| crystal | space group | case | theory | result |
|---|---|---|---|---|
| Ga2Al2N3P | P3m1 | at 5 GPa | HSE06 | lowest zone-centre optic mode frequency (negative when imaginary) 79.14 cm-1 |
| rhombohedral ordered W0.5Mo0.5O3 | R3m | - | PBEsol | lowest zone-centre optic mode frequency (negative when imaginary) -25.48 cm-1; orientationally averaged electronic relative permittivity εr,∞ 5.941; n_avg (long-wavelength limit, mean over directions) 2.437 |